DFT results

strontium zincate (Pnma, No. 62) / ensemble Monte Carlo (on r2SCAN's valleys corrected by HSE06) / electron drift velocity reduction from E_peak to 2E_peak: 28 % / electron peak velocity v_peak: 2.01 10⁷ cm/s / field E at which electron vd reaches 90% of v_max: 340 kV/cm / electron drift mobility in the field direction from Monte Carlo simulation: 130 cm² V⁻¹ s⁻¹ / threshold field Eth for peak electron velocity: 460 kV/cm / average electron energy at 300 kV/cm: 0.134 eV
LiBGeS4 (I-4, No. 82) / PET-MAD-S 1.6 (machine-learned potential) (remark: without LO-TO splitting) / highest Γ-point phonon frequency: 648 cm⁻¹
GaN(10-10) [P63mc] on ZrO2(111) [Fm-3m] / r2SCAN+rVV10 with HSE06 band edges / band offset VBM(GaN) − VBM(ZrO2): 1.54 eV / band offset CBM(GaN) − CBM(ZrO2): -0.26 eV; vs observed: the interface of GaN with ZrO2: valence band offset = 1 eV (GaN's edge is the higher, film, ZrO2 by atomic layer deposition, XPS), conduction band offset = 1.2 eV (ZrO2's edge is the higher, film, ZrO2 by atomic layer deposition, XPS)
Co2Pt (Cmcm, No. 63) / r2SCAN meta-GGA / average interband ε₂ between 800 and 2500 nm: 47